Calculated properties

Formula & Symmetry & Case & Method & Remark & Result \\
\hline
monoclinic Mg$_3$Zr$_2$TiN$_6$ & C2/m & - & DFT-PBEsol & - & harmonic average of the effective mass of holes over crystal directions 0.459 m0; arithmetic mean of the Voigt and Reuss shear moduli 138.9 GPa; aggregate Young's modulus Y (VRH) 336.4 GPa; ω$_{max}$(Γ) of the simulation cell 656.7 cm-1; mixing enthalpy with respect to R$\bar{3}$m MgTiN$_2$ and R$\bar{3}$m MgZrN$_2$ 21.56 meV per atom; ν (Hill average) 0.211 \\
monoclinic C$_6$H$_9$N$_3$S$_2$ & P2$_1$ & +3% biaxial strain in the (001) plane & rVV10 & doubtful & harmonic average of the effective mass of holes over crystal directions 6.707 m0 \\
rhombohedral MgCN$_2$ (magnesium cyanamide) & R$\bar{3}$m & - & r2SCAN+rVV10 & - & harmonic average of the effective mass of holes over crystal directions 1.146 m0 \\
orthorhombic CsKZnPb & Ama2 & - & DFT-PBEsol & - & harmonic average of the effective mass of holes over crystal directions 1.218 m0; arithmetic mean of the Voigt and Reuss shear moduli 5.51 GPa; aggregate Young's modulus Y (VRH) 14.46 GPa; ν (Hill average) 0.312; aggregate compressional wave velocity V$_P$ 2.082 km/s \\
monoclinic Ba$_3$Pb$_5$Si$_4$O$_{16}$ & Pm & - & DFT-r2SCAN & doubtful & harmonic average of the effective mass of holes over crystal directions 4.029 m0 \\
Sr4GeTeI2 & P2/m & - & r2SCAN-L & doubtful & harmonic average of the effective mass of holes over crystal directions 0.479 m0 \\
trigonal ordered Hf$_{0.5}$Zr$_{0.5}$S$_2$ & P$\bar{3}$m1 & - & TASK & - & harmonic average of the effective mass of holes over crystal directions 0.885 m0 \\
powellite (calcium molybdate) & - & - & WC & doubtful & harmonic average of the effective mass of holes over crystal directions 2.067 m0 \\
monoclinic ordered Sn$_{0.25}$Ge$_{0.375}$Si$_{0.375}$ & Cm & - & DFT (LDA) & doubtful: the gap is so narrow that the bands may be inverted & harmonic average of the effective mass of holes over crystal directions 0.107 m0 \\
monoclinic CsScSe$_2$ & C2/c & - & mTASK & - & harmonic average of the effective mass of holes over crystal directions 1.880 m0 \\
KNaZn3O4 & Cm & - & DFT-r2SCAN & doubtful & harmonic average of the effective mass of holes over crystal directions 1.292 m0 \\
monoclinic Sr$_2$Zr$_3$O$_8$ & C2/m & at 4 GPa & DFT-r2SCAN & - & harmonic average of the effective mass of holes over crystal directions 2.144 m0 \\
orthorhombic MgAlInS$_4$ & P222 & - & TM & - & harmonic average of the effective mass of holes over crystal directions 1.275 m0; mixing enthalpy with respect to P$\bar{4}$2m MgIn$_2$S$_4$ and P$\bar{4}$2m MgAl$_2$S$_4$ -4.852 meV per atom \\
orthorhombic C$_4$H$_{11}$NO$_2$S & Pmn2$_1$ & - & r2SCAN+D3(BJ)-ATM & - & harmonic average of the effective mass of holes over crystal directions 1.506 m0 \\
tetragonal Cs$_2$InBr$_5$ & P4/mmm & on the lattice of Cs2InCl5 & DFT-r2SCAN & doubtful & harmonic average of the effective mass of holes over crystal directions 1.004 m0 \\
orthorhombic CCl$_2$F$_2$ (CFC-12) & Fdd2 & at 4 GPa & rev-vdW-DF2 & doubtful & harmonic average of the effective mass of holes over crystal directions 4.881 m0 \\